Calculated properties

Compound & Space group & Theory & Result \\
\hline
AgCdVO4 & Pnma & PBE+U & unit cell volume 394.0 Å³; number of atoms in the cell 28 \\
Ni2(OH)3Cl & R-3m & r2SCAN+U & unit cell volume (hexagonal axes, Z = 6) 565.9 Å³ \\
B1 Bi3 O9 Te1 & P63 & r²SCAN & unit cell volume (Z = 2) 392.8 Å³ \\
B1 MgTe & - & MACE-MPA-0 (machine-learned potential) & volume of the conventional unit cell 214.7 Å³; number of atoms in the cell 8 \\
Ag3 Br4 Ga1 & Pm-3m & r2SCAN+rVV10 & cell volume V 197.8 Å³; number of atoms in the cell 8 \\
tetragonal HfH2 & - & GGA-PBEsol & volume of the conventional unit cell 50.84 Å³; number of formula units Z 2 \\
N2 Np1 Rb1 & C2/m & r²SCAN & volume of the conventional unit cell (Z = 2) 149.0 Å³ \\
H6 Li2 O6 Sn1 & P21/c & r²SCAN & unit-cell volume 253.8 Å³; number of formula units Z 2 \\
C1 Ge4 Sn1 & P3m1 & PET-OMat-S (machine-learned potential) & volume of the unit cell (Z = 1) 130.9 Å³ \\
RbKBe2V2O8 & P-3m1 & r2SCAN+rVV10 & unit cell volume 198.1 Å³; number of formula units Z 1; volume per atom 14.15 Å³ \\
Ruddlesden-Popper Ba2ZrO4 & I4/mmm & HSE06 & conventional cell volume (14 atoms) 235.2 Å³ \\
In2AsSb & I-42d & HSE06 & unit cell volume 505.1 Å³; number of formula units Z 4 \\